First-principles data

Calculations on BeZnS2 (space group P-4m2) with PET-OMat-S+D3(BJ) (machine-learned potential) yield a unit cell volume of 66.24 Å³ and a number of atoms in the cell of 4.
With r2SCAN, we obtain for Cr5MoSi2 (space group P-4m2) a cell volume of 94.87 Å³ and a number of formula units Z of 1.
With r2SCAN, we obtain for rutile VO2 (space group P42/mnm) a unit cell volume (Z = 2) of 58.32 Å³.
With rVV10, we obtain for SrCa3S2Cl4 (space group Pm) a unit cell volume (10 atoms) of 266.5 Å³.
Calculations on K2Ge3Cl8 (space group C2/m) with r2SCAN+rVV10 yield a unit cell volume of 746.7 Å³ and a number of atoms in the cell of 26.
With PBEsol, we obtain for Ca2HgNP (space group P4/mmm) a conventional cell volume (Z = 1) of 96.76 Å³.
With r2SCAN, we obtain for Ca4RhAg (space group C2/c) a conventional cell volume of 700.6 Å³ and a number of formula units Z of 4.
With vdW-DF-cx, we obtain for AuAlS2 (space group I-42d) a volume of the unit cell (Z = 4) of 330.4 Å³.
With r2SCANh, we obtain for LiBiO2 (space group Ibam) a unit cell volume of 468.2 Å³ and a number of atoms in the cell of 32.
Calculations on Y3SnC (space group Pm-3m) with r2SCAN+rVV10 yield a unit cell volume (Z = 1) of 115.6 Å³.
Calculations on BaBiPO6 (space group P312) with r2SCAN yield a unit-cell volume of 131.7 Å³, a number of formula units Z of 1 and a volume per atom of 14.63 Å³.
With r2SCAN, we obtain for Fr2TlF5 (space group P4/mmm) a volume of the unit cell of 204.9 Å³ and a number of atoms in the cell of 8.
With PET-MAD-S 1.6 (machine-learned potential), we obtain for Ti4InGaC2 (space group R-3m) a cell volume V (hexagonal axes) of 343.2 Å³ and a number of formula units Z of 3.
With r2SCAN, we obtain for indium(II) telluride (space group C2/m) a conventional cell volume (8 atoms) of 311.4 Å³.
With r2SCAN, we obtain for Ti5CoSb3 (space group P63/mcm) a volume of the unit cell of 313.2 Å³ and a number of formula units Z of 2.
Calculations on cesium hexafluorotitanate(IV) (space group P-3m1) with HSEsol yield a unit cell volume (Z = 1) of 163.1 Å³.
With r2SCAN+rVV10, we obtain for Sn3O2Br2 (space group P21/m) a conventional cell volume (Z = 4) of 714.6 Å³ and a volume per atom of 25.52 Å³.
Calculations on CuAgHgSnS4 (space group I-4) with PBEsol+D3(BJ)+U yield a cell volume V of 345.3 Å³ and a number of formula units Z of 2.
With PET-MAD-S 1.6+D3(BJ) (machine-learned potential), we obtain for dicesium zinc tetraiodide (space group P21/m) a unit cell volume (14 atoms) of 631.7 Å³ and a volume per atom of 45.12 Å³.
Calculations on Tm2CdS4 (space group Fd-3m) with BLYP yield a cell volume (Z = 8) of 1463 Å³ and a volume per atom of 26.13 Å³.
With PET-MAD-S 1.6 (machine-learned potential), we obtain for PdCdP4 (space group Pc) a unit cell volume of 219.5 Å³ and a number of formula units Z of 2.
With rigid-ion Morse (force field), we obtain for high quartz (silicon(IV) oxide) a cell volume (9 atoms) of 124.6 Å³.
With rev-vdW-DF2, we obtain for Bi5SbS4Te5 (space group P3m1) a unit cell volume (Z = 1) of 454.9 Å³ and a volume per atom of 30.33 Å³.
With r2SCAN, we obtain for NaBeP (space group P4/nmm) a unit-cell volume (6 atoms) of 93.85 Å³ and a volume per atom of 15.64 Å³.
Calculations on Ca2AlSbO6 (space group P21/c) with r2SCAN yield a unit cell volume of 220.4 Å³ and a number of atoms in the cell of 20.
Calculations on CaFeP4O12 (space group C2/c) with r2SCAN+U yield a cell volume V (72 atoms) of 937.4 Å³.
Calculations on Ga5AlN6 (space group P3m1) with LAK yield a unit-cell volume of 139.0 Å³ and a number of atoms in the cell of 12.
With SevenNet-l3i5 (machine-learned potential), we obtain for MnCu2SiS4 (space group Pmn21) a cell volume V (Z = 2) of 297.9 Å³ and a volume per atom of 18.62 Å³.
Calculations on GaAl3O6 (space group R3) with MACE-MPA-0 (machine-learned potential) yield a unit-cell volume (hexagonal axes) of 270.9 Å³, a number of formula units Z of 3 and a volume per atom of 9.031 Å³.
With SevenNet-l3i5 (machine-learned potential), we obtain for IrNi11 (space group P-62m) a unit cell volume of 134.0 Å³ and a number of atoms in the cell of 12.
With PBEsol, we obtain for Ta2Cu (space group P21/m) a unit cell volume (6 atoms) of 93.75 Å³.
With r2SCAN, we obtain for LaScRhSi2 (space group I-4m2) a unit cell volume of 195.8 Å³ and a number of formula units Z of 2.